Ga2AlB2As5 (#1); PBEsol; total energy minus that of the Cm configuration in which 42% of pairs are unlike: -2.563 meV atom⁻¹
TaCo4Cu (#216), Au-on-Cu substitution (Au_Cu), 1 in 4; SevenNet-0 (machine-learned potential); energy of substitution: -0.12 eV
zinc-blende gallium arsenide, Mg–Be complex (Mg_Ga–Be_Ga); HSE06; binding energy of the complex for p-type limit, EF = Ev (positive = bound): -0.27 eV; binding energy of the complex for EF = Ev + Eg/2 (positive = bound): -0.27 eV; binding energy of the complex for n-type limit, EF = Ec (positive = bound): -0.27 eV; binding energy of the complex for neutral defects (positive = bound): -0.27 eV
NiAs-type palladium monotelluride; LDA; bulk elastic modulus: 121 GPa
Mn13Cr3O32 (#12); r2SCAN+U; volume per atom: 11.0 Å^3/atom
K2LiCoF6 (Immm); r2SCAN+U; shortest Co–F distance: 1.91 Å; shortest Li–F distance: 2.04 Å; shortest K–F distance: 2.79 Å
BaSrCa2Ni (#123); r2SCAN; bulk elastic modulus: 20 GPa
Sc8C3OS4 (#166); r2SCAN (remark: metallic, and in good metals electrons carry most of the heat); bulk/shear modulus ratio: 1.36; speed of sound (longitudinal): 8.39 km s⁻¹; transverse elastic wave velocity vt: 5.11 km s⁻¹; Debye-averaged speed of sound: 5.65 km s⁻¹; Debye temperature: 683 K; minimum lattice thermal conductivity: 1.7 W m-1 K-1